With DFT-r2SCAN, we obtain for K<sub>3</sub>LiZn<sub>2</sub>H<sub>8</sub> (P-3m1) a closest Zn–H contact distance of 1.60 Å, a closest Li–H contact distance of 2.10 Å and a closest K–H contact distance of 2.61 Å. With DFT-r2SCAN, we obtain for Pa<sub>2</sub>NiSi<sub>3</sub> (Pmm2) a closest Ni–Si contact distance of 2.23 Å, a nearest-neighbour Si–Si distance of 2.33 Å, a closest Pa–Si contact distance of 2.99 Å and a closest Pa–Ni contact distance of 3.00 Å. With DFT-r2SCAN, we obtain for Mg<sub>8</sub>Zn<sub>3</sub>Ga<sub>2</sub> (Cmmm) a closest Mg–Ga contact distance of 2.71 Å and a closest Mg–Zn contact distance of 2.81 Å. With DFT-r2SCAN, we obtain for Cu2Cr3NbS8 (Pmna) a closest Cu–S contact distance of 2.24 Å, a closest Cr–S contact distance of 2.39 Å and a closest Nb–S contact distance of 2.46 Å. Calculations on ErPtSi (Pnma) with DFT-r2SCAN yield a closest Pt–Si contact distance of 2.48 Å and a closest Er–Si contact distance of 2.94 Å. Calculations on Ba<sub>3</sub>Mg<sub>2</sub> (P4/mmm) with DFT-r2SCAN yield a closest Ba–Mg contact distance of 3.78 Å and a nearest-neighbour Ba–Ba distance of 4.33 Å. Calculations on GaPoBr (P21/c) with r2SCAN+rVV10 yield a closest Ga–Br contact distance of 2.37 Å and a closest Ga–Po contact distance of 2.72 Å. With DFT-r2SCAN, we obtain for Y<sub>2</sub>CuAu<sub>3</sub>Ga<sub>4</sub> (P-4m2) a closest Au–Ga contact distance of 2.48 Å, a closest Cu–Ga contact distance of 2.51 Å and a closest Y–Ga contact distance of 3.21 Å. With DFT-r2SCAN, we obtain for La<sub>3</sub>Y (R-3m) a closest La–Y contact distance of 3.70 Å and a nearest-neighbour La–La distance of 3.77 Å. With DFT-r2SCAN, we obtain for Pd2Ag3Au6 (C2/m) a closest Ag–Au contact distance of 2.83 Å and a closest Pd–Au contact distance of 2.84 Å. With r2SCAN+U, we obtain for MgNi<sub>2</sub>O<sub>4</sub> (I4<sub>1</sub>/amd) a closest Ni–O contact distance of 1.89 Å and a closest Mg–O contact distance of 1.96 Å. With DFT-r2SCAN, we obtain for Na<sub>2</sub>TiTe<sub>3</sub>O<sub>12</sub> (C2/m) a closest Te–O contact distance of 1.87 Å, a closest Ti–O contact distance of 1.93 Å and a closest Na–O contact distance of 2.48 Å. Calculations on Ba2PdGa (R3m) with r2SCAN+rVV10 yield a closest Pd–Ga contact distance of 2.60 Å, a closest Ba–Ga contact distance of 3.37 Å and a closest Ba–Pd contact distance of 3.37 Å. With r2SCAN+rVV10, we obtain for RbLiTlI<sub>3</sub> (P2<sub>1</sub>/m) a closest Li–I contact distance of 2.70 Å, a closest Tl–I contact distance of 3.44 Å and a closest Rb–I contact distance of 3.60 Å. Calculations on C9H11N3O2S (P-1) with r2SCAN+rVV10 yield a closest H–O contact distance of 0.97 Å, a closest H–N contact distance of 1.01 Å, a closest C–H contact distance of 1.08 Å, a closest C–N contact distance of 1.29 Å, a closest C–O contact distance of 1.35 Å and a nearest-neighbour C–C distance of 1.38 Å. With DFT-r2SCAN, we obtain for Sr2MgIr4Sn3 (P-4m2) a closest Ir–Sn contact distance of 2.63 Å, a closest Mg–Ir contact distance of 2.67 Å and a closest Sr–Ir contact distance of 3.39 Å.